monoclinic C5H4N2O5Pb [P2_1/c] / r2SCAN+rVV10 / E_exf (unrelaxed layer): 40.1 meV/Å^2 / interlayer d-spacing of the bulk: 3.15 Å / nearest atom-pair distance across the interlayer gap: 1.64 Å
triclinic KAlH4P4O14 [P-1] / r2SCAN+rVV10 / E_exf (unrelaxed layer): 99.2 meV/Å^2 / interlayer d-spacing of the bulk: 7.57 Å / nearest atom-pair distance across the interlayer gap: 1.51 Å
GaSe2 [P1] / r2SCAN+rVV10 / E_exf (unrelaxed layer): 19.0 meV/Å^2 / interlayer d-spacing of the bulk: 5.53 Å / nearest atom-pair distance across the interlayer gap: 3.34 Å
monoclinic KHSO5·H2O [C2/c] / r2SCAN+rVV10 / E_exf (unrelaxed layer): 50.1 meV/Å^2 / interlayer d-spacing of the bulk: 9.00 Å / nearest atom-pair distance across the interlayer gap: 1.58 Å
orthorhombic KMgAsO4·6H2O [Pmn2_1] / r2SCAN+rVV10 / E_exf (unrelaxed layer): 192.3 meV/Å^2 / interlayer d-spacing of the bulk: 6.21 Å / nearest atom-pair distance across the interlayer gap: 1.60 Å